an orthorhombic CaSnO$_3$(101) slab (Imma, no. 74) (outermost layer Ca, subsurface 2 O and, on the other side, outermost layer O, subsurface Sn$_2$O$_2$) was studied in r2SCAN, where its averaged surface energy E$_{surf}$ equals 1.36 J/m2, its occupied surface-state energy referenced to the valence band top equals 0.16 eV, its energy of the lowest unoccupied surface state below the CBM equals 1.06 eV and its average tensile surface stress (τ$_{11}$ + τ$_{22}$)/2 equals 1.4 N/m. a tetragonal TaNb$_4$Mo$_5$(001) slab (P4/mmm, no. 123) (outermost layer Mo, subsurface Ta and, on the other side, outermost layer Nb, subsurface Mo, Nb, Mo, Nb, Mo and Nb) was studied in r2SCAN, where its averaged surface energy E$_{surf}$ equals 3.43 J/m2 and its average tensile surface stress (τ$_{11}$ + τ$_{22}$)/2 equals 2.1 N/m. Within r2SCAN, a cubic Ca$_6$In$_2$O(110) slab (Fm-3m, no. 225) (outermost layer 2 Ca, subsurface 2 Ca and, on the other side, outermost layer Ca$_2$In$_2$O, subsurface 2 Ca) is found to have an averaged surface energy E$_{surf}$ of 0.80 J/m2 and an average tensile surface stress (τ$_{11}$ + τ$_{22}$)/2 of 0.3 N/m. an orthorhombic BiIn$_2$S$_4$(110) slab (Imma, no. 74) (outermost layer a half layer of In, subsurface S) was studied in r2SCAN+rVV10, where its averaged surface energy E$_{surf}$ equals 0.36 J/m2 and its average tensile surface stress (τ$_{11}$ + τ$_{22}$)/2 equals 0.8 N/m. a monoclinic Sc$_2$WMn$_3$(20-1) slab (C2/m, no. 12) (outermost layer Sc, subsurface W and, on the other side, outermost layer 3 Mn, subsurface Sc) was studied in r2SCAN, where its averaged surface energy E$_{surf}$ equals 1.87 J/m2 and its average tensile surface stress (τ$_{11}$ + τ$_{22}$)/2 equals 0.2 N/m. Within r2SCAN, an orthorhombic YCo$_2$Al$_{10}$(110) slab (Cmcm, no. 63) (outermost layer 3 Al, subsurface 2 Al and, on the other side, outermost layer 2 Al, subsurface Al) is found to have an averaged surface energy E$_{surf}$ of 1.42 J/m2 and an average tensile surface stress (τ$_{11}$ + τ$_{22}$)/2 of 2.6 N/m. Within r2SCAN+rVV10, an orthorhombic GeAsTe$_2$(101) slab (Pmmm, no. 47) (outermost layer 2 Te, subsurface GeAs and, on the other side, outermost layer GeAs, subsurface 2 Te) is found to have an averaged surface energy E$_{surf}$ of 0.24 J/m2 and an average tensile surface stress (τ$_{11}$ + τ$_{22}$)/2 of 0.9 N/m. Within r2SCAN, a hexagonal BaAu$_5$(11-21) slab (P6/mmm, no. 191) (outermost layer BaAu$_4$, subsurface Au and, on the other side, outermost layer Au, subsurface BaAu$_4$) is found to have an averaged surface energy E$_{surf}$ of 0.71 J/m2 and an average tensile surface stress (τ$_{11}$ + τ$_{22}$)/2 of 1.6 N/m.